When TiCu5Sn2 (P4/mmm) is calculated with r2SCAN meta-GGA, the partial DOS of Ti 3d states at E_F per eV and Ti atom is 1.31, the partial DOS of Cu 3d states at E_F per eV and Cu atom is 0.071, the partial DOS of Sn 5s states at E_F per eV and Sn atom is 0.013 and the partial DOS of Sn 5p states at E_F per eV and Sn atom is 0.19.
When ScHf3Zr2 (P-62m) is calculated with r2SCAN meta-GGA, the partial DOS of Sc 3d states at E_F per eV and Sc atom is 0.47, the partial DOS of Hf 5d states at E_F per eV and Hf atom is 0.53 and the partial DOS of Zr 4d states at E_F per eV and Zr atom is 0.58.
We ran r2SCAN meta-GGA on Zr5HgIn4 (P4/mmm) and found that its partial DOS of Zr 4d states at E_F per eV and Zr atom is 0.96, its partial DOS of Hg 5d states at E_F per eV and Hg atom is 0.033, its partial DOS of In 5s states at E_F per eV and In atom is 0.025 and its partial DOS of In 5p states at E_F per eV and In atom is 0.16.
We ran r2SCAN meta-GGA on Ba3MgZn2 (P4/mmm) and found that its partial DOS of Ba 5d states at E_F per eV and Ba atom is 0.96 and its partial DOS of Zn 3d states at E_F per eV and Zn atom is 0.005.
We ran r2SCAN meta-GGA on MgPd2Si (Pnma) and found that its partial DOS of Pd 4d states at E_F per eV and Pd atom is 0.21 and its partial DOS of Si 3p states at E_F per eV and Si atom is 0.54.
When Ca3ZnIn (Cmcm) is calculated with r2SCAN meta-GGA, the partial DOS of Ca 3d states at E_F per eV and Ca atom is 0.47, the partial DOS of Zn 3d states at E_F per eV and Zn atom is 0.007, the partial DOS of In 5s states at E_F per eV and In atom is 0.014 and the partial DOS of In 5p states at E_F per eV and In atom is 0.76.
We ran r2SCAN meta-GGA on CaLaMg2Sn2 (P-3m1) and found that its partial DOS of Ca 3d states at E_F per eV and Ca atom is 0.36, its partial DOS of La 5d states at E_F per eV and La atom is 1.03, its partial DOS of La 4f states at E_F per eV and La atom is 0.071, its partial DOS of Sn 5s states at E_F per eV and Sn atom is 0.012 and its partial DOS of Sn 5p states at E_F per eV and Sn atom is 0.12.
When ScMoCr4 (F-43m) is calculated with r2SCAN meta-GGA, the partial DOS of Sc 3d states at E_F per eV and Sc atom is 0.26, the partial DOS of Mo 4d states at E_F per eV and Mo atom is 0.39 and the partial DOS of Cr 3d states at E_F per eV and Cr atom is 0.62.
We ran r2SCAN meta-GGA on YCu11Si (C2/m) and found that its partial DOS of Y 4d states at E_F per eV and Y atom is 0.81, its partial DOS of Cu 3d states at E_F per eV and Cu atom is 0.098 and its partial DOS of Si 3p states at E_F per eV and Si atom is 0.38.
We ran r2SCAN meta-GGA on CaGa2Al (Cmcm) and found that its partial DOS of Ca 3d states at E_F per eV and Ca atom is 0.37, its partial DOS of Ga 4s states at E_F per eV and Ga atom is 0.070, its partial DOS of Ga 4p states at E_F per eV and Ga atom is 0.30 and its partial DOS of Al 3p states at E_F per eV and Al atom is 0.14.
We ran r2SCAN meta-GGA on Cr2FeIr9 (P4/mmm) and found that its partial DOS of Cr 3d states at E_F per eV and Cr atom is 0.71, its partial DOS of Fe 3d states at E_F per eV and Fe atom is 0.47 and its partial DOS of Ir 5d states at E_F per eV and Ir atom is 0.71.
When VMoS4 (P-6m2) is calculated with r²SCAN+rVV10, the partial DOS of V 3d states at E_F per eV and V atom is 0.47, the partial DOS of Mo 4d states at E_F per eV and Mo atom is 0.047 and the partial DOS of S 3p states at E_F per eV and S atom is 0.032.